According to HSE06, the neutral platinum self-interstitial in tetragonal Au2Pt (I4/mmm) (27-atom cell, Au-rich) (remark: doubtful: it includes the strain energy of another functional's geometry) has a defect formation energy of 6.04 eV.
At the r2SCAN level, a neutral potassium vacancy in tetragonal K2MgSnTe4 (I-42m) (32-atom cell, from the pure elements) shows a defect formation energy of 3.14 eV.
According to PBEsol, a neutral Pd-on-Au antisite (8-fold site) in SrPdAu4 (P-6m2) (36-atom cell, from the pure elements) has a defect formation energy of -0.12 eV.
At the SCAN+rVV10 level, a neutral arsenic-on-aluminum antisite (site 2 of 4) in monoclinic Al2AsIn2Sb3 (Cm) (48-atom cell, from the pure elements) (remark: doubtful: it includes the strain energy of another functional's geometry) shows a defect formation energy of 1.57 eV.